Calculated properties

[r²SCAN] BP3 (R-3m): formation energy = 0.12 eV per atom
[PBEsol] SbAlSe2Te, ultrathin sheet, in the SbScSe2Te lattice: softest optical mode frequency at q = 0 (negative if unstable) = 34.47 cm^-1